First-principles data

formula & space group & functional & result \\
\hline
ScCuTe2 & I-42d, #122 & PBEsol & unit cell volume 470.0 Å³; number of formula units Z 4 \\
Cd2Au9 & P-1, #2 & r2SCAN & unit cell volume 196.8 Å³; number of atoms in the cell 11; volume per atom 17.89 Å³ \\
In2Ga & Fmmm & PBEsol & unit cell volume (12 atoms) 276.1 Å³; volume per atom 23.01 Å³ \\
NbTa2CN2 & Cm, #8 & PBEsol & unit cell volume (Z = 2) 129.9 Å³; volume per atom 10.83 Å³ \\
zinc-blende SiSn & - & PBE & unit cell volume 223.3 Å³; number of formula units Z 4 \\
SbGaAs2 & P3m1, #156 & LDA & unit cell volume 109.8 Å³; number of atoms in the cell 4 \\
GeSi5 & P3m1, #156 & LDA & unit cell volume 238.8 Å³; number of formula units Z 2 \\
Mg4RhNi & P4/mmm & PET-OMat-S (machine-learned potential) & unit cell volume 102.0 Å³; number of formula units Z 1 \\
Al2GaP2Sb & Cm, #8 & PET-OMat-S (machine-learned potential) & unit cell volume 283.0 Å³; number of atoms in the cell 12; volume per atom 23.59 Å³ \\
CuIn4O7 & C2/m, #12 & r²SCAN+rVV10 & unit cell volume (Z = 2) 321.0 Å³ \\
AlAgSe2 & Fdd2, #43 & PBEsol & unit cell volume (32 atoms) 770.5 Å³ \\
Pd4Zr3As4 & I-42m, #121 & LDA & unit cell volume (22 atoms) 432.1 Å³; volume per atom 19.64 Å³ \\